Calculated properties

At the r2SCAN level, Pb₂ZrHfO₆ (lead zirconium hafnium oxide) in Pmm2 (remark: doubtful: it includes the strain energy of another functional's geometry) shows a ΔE_f of -2.82 eV per atom.